Simulation summary

Li2Tl3AgIn6Se12 in C2/m, no. 12 by r2SCAN+rVV10 → theoretical density 6.81 g/cc, energy above the lowest-energy combination of other phases 22 meV atom⁻¹, E_coh 3.31 eV atom⁻¹